Task: estimate the r2SCAN with HSE06 band edges result for the point defect Li$_{i}$ in 2H-SiC (under the most favorable growth conditions for the defect).
Answer: energy of formation for net charge +1 with the electron chemical potential at the VBM 0.12 eV and energy of formation for net charge 0 with the electron chemical potential at the VBM 3.23 eV

Q: What does r2SCAN+rVV10 with HSE06 band edges give for the point defect Cd$_{Sn}$ in chalcopyrite CdSnAs$_{2}$ (I$\bar{4}$2d, no. 122) (under the most favorable growth conditions for the defect) (remark: further charges may be stable)?
A: The energy of formation for net charge -1 with the electron chemical potential at the VBM is 1.49 eV and the energy of formation for net charge -2 with the electron chemical potential at the VBM is 1.64 eV.

Task: estimate the r2SCAN with HSE06 band edges result for the point defect Li$_{Zn}$ in ZrCuSiAs-type LaZnAsO (P4/nmm, no. 129) (under the most favorable growth conditions for the defect).
Answer: energy of formation for net charge 0 with the electron chemical potential at the VBM -0.01 eV and energy of formation for net charge -1 with the electron chemical potential at the VBM 0.00 eV

Q: What does r2SCAN with HSE06 band edges give for S on F's site in ZnTiF6 (R-3) (in the growth that favours it most) (remark: further charges may be stable)?
A: The energy of formation for net charge +3 with the electron chemical potential at the VBM is -7.09 eV, the energy of formation for net charge +2 with the electron chemical potential at the VBM is -3.58 eV, the energy of formation for net charge +1 with the electron chemical potential at the VBM is -1.15 eV, the energy of formation for net charge 0 with the electron chemical potential at the VBM is 2.31 eV and the energy of formation for net charge -1 with the electron chemical potential at the VBM is 6.97 eV.

Task: estimate the r2SCAN with HSE06 band edges result for Ca on Pd's site in Ba2CaPd3O6 (Fmmm) (site 16n at 0.16 0 0.15, in the growth that favours it most).
Answer: energy of formation for net charge 0 with the electron chemical potential at the VBM 1.78 eV

Task: estimate the r2SCAN with HSE06 band edges result for Ba vacancy in rock-salt BaO (Fm-3m) (in the growth that favours it most).
Answer: energy of formation for net charge 0 with the electron chemical potential at the VBM 2.86 eV, energy of formation for net charge -1 with the electron chemical potential at the VBM 3.14 eV and energy of formation for net charge -2 with the electron chemical potential at the VBM 3.90 eV

Q: What does r2SCAN+rVV10 with HSE06 band edges give for the point defect Cd$_{Ge}$ in stannite Ag$_{2}$CdGeSe$_{4}$ (I$\bar{4}$2m, no. 121) (under the most favorable growth conditions for the defect)?
A: The energy of formation for net charge 0 with the electron chemical potential at the VBM is 1.43 eV, the energy of formation for net charge -1 with the electron chemical potential at the VBM is 1.84 eV and the energy of formation for net charge -2 with the electron chemical potential at the VBM is 2.66 eV.

Task: estimate the r2SCAN with HSE06 band edges result for the point defect H$_{i}$ in trigonal Cs$_{2}$PtC$_{2}$ (P$\bar{3}$m1, no. 164) (under the most favorable growth conditions for the defect).
Answer: energy of formation for net charge +1 with the electron chemical potential at the VBM 0.82 eV, energy of formation for net charge 0 with the electron chemical potential at the VBM 1.33 eV and energy of formation for net charge -1 with the electron chemical potential at the VBM 2.65 eV

Q: What does r2SCAN with HSE06 band edges give for the point defect Mg$_{Al}$ in tetragonal Al$_{4}$C$_{2}$SeS (I$\bar{4}$, no. 82) (under the most favorable growth conditions for the defect)?
A: The energy of formation for net charge 0 with the electron chemical potential at the VBM is 2.74 eV and the energy of formation for net charge -1 with the electron chemical potential at the VBM is 3.72 eV.

Q: What does r2SCAN with HSE06 band edges give for the point defect Si$_{Al}$ in monoclinic SrAl$_{2}$GeO$_{6}$ (C2/c, no. 15) (under the most favorable growth conditions for the defect) (remark: further charges may be stable)?
A: The energy of formation for net charge +1 with the electron chemical potential at the VBM is -2.96 eV.

Task: estimate the r2SCAN+rVV10 with HSE06 band edges result for the point defect V$_{Cd}$ in rhombohedral Cd$_{4}$TeSe$_{3}$ (R3m, no. 160) (Wyckoff site 3a, (x, y, z) = (0, 0, 0), atomic chemical potentials minimizing the defect formation energy) (remark: further charges may be stable).
Answer: energy of formation for net charge +1 with the electron chemical potential at the VBM 1.59 eV, energy of formation for net charge -1 with the electron chemical potential at the VBM 1.68 eV and energy of formation for net charge -2 with the electron chemical potential at the VBM 2.29 eV

Task: estimate the r2SCAN+rVV10 with HSE06 band edges result for C on O's site in β-PbO (Pbcm) (in the growth that favours it most).
Answer: energy of formation for net charge +4 with the electron chemical potential at the VBM -1.90 eV, energy of formation for net charge +3 with the electron chemical potential at the VBM -1.32 eV, energy of formation for net charge +2 with the electron chemical potential at the VBM 0.89 eV, energy of formation for net charge +1 with the electron chemical potential at the VBM 2.77 eV, energy of formation for net charge -1 with the electron chemical potential at the VBM 6.66 eV and energy of formation for net charge -2 with the electron chemical potential at the VBM 8.69 eV

Q: What does r2SCAN with HSE06 band edges give for Na on Ga's site in Na8Ga2O7 (P21/c) (site 4e at 0.19 0.72 0.15, in the growth that favours it most) (remark: further charges may be stable)?
A: The energy of formation for net charge 0 with the electron chemical potential at the VBM is 2.01 eV, the energy of formation for net charge -1 with the electron chemical potential at the VBM is 3.41 eV and the energy of formation for net charge -2 with the electron chemical potential at the VBM is 5.76 eV.

Task: estimate the r2SCAN+rVV10 with HSE06 band edges result for the point defect V$_{Ag}$ in tetragonal Ag$_{2}$GaAlTe$_{4}$ (I$\bar{4}$, no. 82) (Wyckoff position 2c at (0, 0.5, 0.25), growth conditions giving the defect its lowest formation energy).
Answer: energy of formation for net charge 0 with the electron chemical potential at the VBM 0.58 eV and energy of formation for net charge -1 with the electron chemical potential at the VBM 0.62 eV

Task: estimate the r2SCAN with HSE06 band edges result for La on Ba's site in BaCuSF (P4/nmm) (in the growth that favours it most) (remark: further charges may be stable).
Answer: energy of formation for net charge +1 with the electron chemical potential at the VBM -0.38 eV

Task: estimate the r2SCAN with HSE06 band edges result for the point defect In$_{S}$ in chalcopyrite CuInS$_{2}$ (under the most favorable growth conditions for the defect).
Answer: energy of formation for net charge +1 with the electron chemical potential at the VBM 1.05 eV, energy of formation for net charge 0 with the electron chemical potential at the VBM 2.10 eV and energy of formation for net charge -1 with the electron chemical potential at the VBM 3.53 eV

Task: estimate the r2SCAN with HSE06 band edges result for In on Cd's site in CdZnO2 (Pna21) (in the growth that favours it most) (remark: Its formation energy is below zero at every Fermi level, so either the crystal takes up this defect in bulk, or a competing phase that would limit it isn't listed).
Answer: energy of formation for net charge +1 with the electron chemical potential at the VBM -1.96 eV and energy of formation for net charge 0 with the electron chemical potential at the VBM -0.38 eV

Task: estimate the r2SCAN+rVV10 with HSE06 band edges result for the point defect N$_{S}$ in 2H-MoSeS (under the most favorable growth conditions for the defect).
Answer: energy of formation for net charge 0 with the electron chemical potential at the VBM 1.65 eV and energy of formation for net charge -1 with the electron chemical potential at the VBM 1.97 eV

Task: estimate the r2SCAN with HSE06 band edges result for Te vacancy in SrSnTeO6 (P312) (in the growth that favours it most).
Answer: energy of formation for net charge +4 with the electron chemical potential at the VBM 5.03 eV, energy of formation for net charge +3 with the electron chemical potential at the VBM 4.95 eV, energy of formation for net charge +2 with the electron chemical potential at the VBM 5.75 eV, energy of formation for net charge +1 with the electron chemical potential at the VBM 7.75 eV, energy of formation for net charge -1 with the electron chemical potential at the VBM 12.50 eV and energy of formation for net charge -2 with the electron chemical potential at the VBM 16.01 eV

Task: estimate the r2SCAN+rVV10 with HSE06 band edges result for the point defect V$_{La}$ in rhombohedral SrLaSbTe (R3m, no. 160) (under the most favorable growth conditions for the defect) (remark: further charges may be stable).
Answer: energy of formation for net charge +3 with the electron chemical potential at the VBM 2.33 eV, energy of formation for net charge +2 with the electron chemical potential at the VBM 2.27 eV, energy of formation for net charge +1 with the electron chemical potential at the VBM 2.44 eV, energy of formation for net charge -1 with the electron chemical potential at the VBM 3.76 eV, energy of formation for net charge -2 with the electron chemical potential at the VBM 4.27 eV and energy of formation for net charge -3 with the electron chemical potential at the VBM 4.82 eV

Q: What does r2SCAN with HSE06 band edges give for the point defect Ca$_{i}$ in monoclinic CaH$_{2}$P$_{2}$O$_{7}$ (C2/c, no. 15) (under the most favorable growth conditions for the defect) (remark: further charges may be stable)?
A: The energy of formation for net charge +2 with the electron chemical potential at the VBM is -3.69 eV and the energy of formation for net charge 0 with the electron chemical potential at the VBM is 6.01 eV.

Q: What does r2SCAN with HSE06 band edges give for the point defect V$_{Sn}$ in tetragonal perovskite SrSnO$_{3}$ (under the most favorable growth conditions for the defect)?
A: The energy of formation for net charge -4 with the electron chemical potential at the VBM is 13.80 eV.

Task: estimate the r2SCAN with HSE06 band edges result for the point defect V$_{Ba}$ in monoclinic Ba$_{2}$Sc$_{2}$(B$_{2}$O$_{5}$)(BO$_{3}$)$_{2}$ (C2/c, no. 15) (under the most favorable growth conditions for the defect) (remark: further charges may be stable).
Answer: energy of formation for net charge -1 with the electron chemical potential at the VBM 4.76 eV and energy of formation for net charge -2 with the electron chemical potential at the VBM 6.37 eV

Task: estimate the r2SCAN with HSE06 band edges result for the point defect F$_{O}$ in monoclinic Sr$_{2}$ZnWO$_{6}$ (P2$_{1}$/c, no. 14) (Wyckoff position 4e (0.31, 0.24, 0.03), at the chemical potential limit most favorable to the defect) (remark: further charges may be stable; The perfect crystal gains by a distortion that a defect or a carrier set off in another calculation, so it is probably unstable at 0 K, and these numbers are for the undistorted form).
Answer: energy of formation for net charge +1 with the electron chemical potential at the VBM -2.48 eV and energy of formation for net charge 0 with the electron chemical potential at the VBM 1.11 eV